Simulation summary

Within HSE06, the O 1s core level of grattarolaite (Fe3O3(PO4)) is found to have an EB referred to the valence-band maximum (VBM) of 527.17 eV.
The Nb 3d core level of triclinic Ba6 Nb5 S17 (P1) (reference: niobium, in space group 229) was studied in r²SCAN, where its EB referred to the valence-band maximum (VBM) equals 204.48 eV and its core-level shift excluding final-state screening equals 2.28 eV.
The Ga 2p core level of chalcopyrite CuGaTe2 (reference: gallium, in space group 64) was studied in r²SCAN, where its EB referred to the valence-band maximum (VBM) equals 1117.38 eV, its core-level shift equals 0.98 eV, its core-level shift excluding final-state screening equals 0.47 eV and its relaxation contribution to the binding energy shift equals 0.51 eV.
Within r²SCAN, the Mo 3d core level of wolframite-type MgMoO4 (P2/c) (reference: molybdenum, in space group 229) is found to have an EB referred to the valence-band maximum (VBM) of 230.12 eV, a core-level shift of 2.22 eV, a core-level shift excluding final-state screening of 0.61 eV and a relaxation contribution to the binding energy shift of 1.61 eV.
Within r²SCAN, the Ga 2p core level of tetragonal Fe1 Ga3 (P42/mnm) (reference: gallium, in space group 64) is found to have an EB referred to the valence-band maximum (VBM) of 1116.06 eV, a core-level shift of -0.34 eV, a core-level shift excluding final-state screening of -0.64 eV and a relaxation contribution to the binding energy shift of 0.30 eV.
The Sn 3d5/2 core level of alpha-SnSe was studied in HSE06, where its EB referred to the valence-band maximum (VBM) equals 482.76 eV.
The O 1s core level of orthorhombic CaSnO3 (reference: IrO2, in space group 136) was studied in r²SCAN, where its EB referred to the valence-band maximum (VBM) equals 527.72 eV, its core-level shift equals -2.28 eV, its core-level shift excluding final-state screening equals -3.98 eV and its relaxation contribution to the binding energy shift equals 1.70 eV.
The As 3d5/2 core level of chalcopyrite GaAs0.5P0.5 was studied in HSE06, where its EB referred to the valence-band maximum (VBM) equals 39.93 eV.
Within r²SCAN, the V 2p core level of zircon-type LuVO4 (I41/amd) (reference: vanadium, in space group 229) is found to have an EB referred to the valence-band maximum (VBM) of 514.25 eV, a core-level shift of 2.15 eV, a core-level shift excluding final-state screening of 0.05 eV and a relaxation contribution to the binding energy shift of 2.10 eV.
The S 2p core level of monoclinic C4H6PtS6 (P21/c) (reference: 2H-TaS2, in space group 194) was studied in r²SCAN, where its EB referred to the valence-band maximum (VBM) equals 163.20 eV, its core-level shift equals 2.39 eV, its core-level shift excluding final-state screening equals 1.44 eV and its relaxation contribution to the binding energy shift equals 0.94 eV.
The Ge 3d core level of tetragonal Ge1 O8 Zr3 (I-42m) (reference: germanium, in space group 227) was studied in r²SCAN, where its EB referred to the valence-band maximum (VBM) equals 28.55 eV, its core-level shift equals -0.81 eV, its core-level shift excluding final-state screening equals -1.74 eV and its relaxation contribution to the binding energy shift equals 0.93 eV.
The Sc 2p3/2 core level of BiSc3S6 (P21/m) was studied in HSE06, where its EB referred to the valence-band maximum (VBM) equals 399.15 eV.
Within HSE06, the W 4f7/2 core level of wolframite-type MgWO4 (P2/c) is found to have an EB referred to the valence-band maximum (VBM) of 32.31 eV.
Within HSE06, the O 1s core level of hexagonal Ni1 O3 Sr1 (P63mc) is found to have an EB referred to the valence-band maximum (VBM) of 526.46 eV.
Within HSE06, the Zr 3d5/2 core level of zircon-type ZrSiO4 is found to have an EB referred to the valence-band maximum (VBM) of 178.41 eV.
The O 1s core level of calcite-type FeBO3 (R-3c) (reference: IrO2, in space group 136) was studied in r²SCAN, where its EB referred to the valence-band maximum (VBM) equals 528.96 eV, its core-level shift equals -1.04 eV, its core-level shift excluding final-state screening equals -2.71 eV and its relaxation contribution to the binding energy shift equals 1.67 eV.
Within r²SCAN, the In 3d core level of monoclinic In6 S7 (P21/m) (reference: indium, in space group 139) is found to have an EB referred to the valence-band maximum (VBM) of 444.61 eV, a core-level shift of 0.71 eV, a core-level shift excluding final-state screening of -0.11 eV and a relaxation contribution to the binding energy shift of 0.82 eV.
Within HSE06, the Tl 4f7/2 core level of monoclinic Br7 Th1 Tl3 (Cm) is found to have an EB referred to the valence-band maximum (VBM) of 115.73 eV.
Within HSE06, the S 2p3/2 core level of 2H-NbS2 is found to have an EB referred to the valence-band maximum (VBM) of 160.49 eV.
Within r²SCAN, the P 2p core level of K2P3 (Fddd) (reference: CoP, in space group 62) is found to have an EB referred to the valence-band maximum (VBM) of 128.81 eV, a core-level shift of -0.69 eV, a core-level shift excluding final-state screening of -1.51 eV and a relaxation contribution to the binding energy shift of 0.81 eV.
The O 1s core level of orthorhombic Fe1 O4 P1 (Cmcm) was studied in HSE06, where its EB referred to the valence-band maximum (VBM) equals 527.59 eV.
Within HSE06, the Ag 3d5/2 core level of Ag3Sn2Si3P6 (I-43m) is found to have an EB referred to the valence-band maximum (VBM) of 366.83 eV.
Within HSE06, the V 2p3/2 core level of tetragonal scheelite BiVO4 (I41/a) is found to have an EB referred to the valence-band maximum (VBM) of 514.37 eV.
The Si 2p core level of α-quartz SiO2 (P3221) (reference: silicon, in space group 227) was studied in r²SCAN, where its EB referred to the valence-band maximum (VBM) equals 99.91 eV, its core-level shift equals 1.12 eV, its core-level shift excluding final-state screening equals -1.61 eV and its relaxation contribution to the binding energy shift equals 2.73 eV.
Within r²SCAN, the In 3d core level of triclinic ordered In0.5Ga1.5O3 (P-1) (reference: indium, in space group 139) is found to have an EB referred to the valence-band maximum (VBM) of 442.42 eV, a core-level shift of -1.48 eV, a core-level shift excluding final-state screening of -3.33 eV and a relaxation contribution to the binding energy shift of 1.85 eV.
The Ba 3d5/2 core level of triclinic Ba1 Mn2 O14 P4 (P-1) was studied in r2SCAN+U, where its EB referred to the valence-band maximum (VBM) equals 777.83 eV.
The Te 3d core level of hexagonal Ge2Sb2Te5 (reference: NiTe2, in space group 164) was studied in r²SCAN, where its EB referred to the valence-band maximum (VBM) equals 572.62 eV, its core-level shift equals 0.00 eV, its core-level shift excluding final-state screening equals -0.28 eV and its relaxation contribution to the binding energy shift equals 0.28 eV.
Within r²SCAN, the Ag 3d core level of tetragonal Ag5 Cs1 Te3 (P42/mnm) (reference: silver, in space group 225) is found to have an EB referred to the valence-band maximum (VBM) of 368.52 eV, a core-level shift of 0.22 eV, a core-level shift excluding final-state screening of -0.38 eV and a relaxation contribution to the binding energy shift of 0.61 eV.
The In 3d5/2 core level of BaCu3InS4 (Ama2) was studied in HSE06, where its EB referred to the valence-band maximum (VBM) equals 441.73 eV.
The Ag 3d core level of monoclinic ordered AgInSe0.5S1.5 (C2) (reference: silver, in space group 225) was studied in r²SCAN, where its EB referred to the valence-band maximum (VBM) equals 367.32 eV, its core-level shift equals -0.98 eV, its core-level shift excluding final-state screening equals -1.89 eV and its relaxation contribution to the binding energy shift equals 0.91 eV.
The O 1s core level of tetragonal O4 Pb3 (P42/mbc) (reference: IrO2, in space group 136) was studied in r²SCAN, where its EB referred to the valence-band maximum (VBM) equals 528.07 eV, its core-level shift equals -1.93 eV, its core-level shift excluding final-state screening equals -2.58 eV and its relaxation contribution to the binding energy shift equals 0.65 eV.
The Sb 3d core level of triclinic ordered Sb2Se2.25S0.75 (P-1) (reference: antimony, in space group 166) was studied in r²SCAN, where its EB referred to the valence-band maximum (VBM) equals 528.52 eV, its core-level shift equals 0.32 eV, its core-level shift excluding final-state screening equals -0.30 eV and its relaxation contribution to the binding energy shift equals 0.61 eV.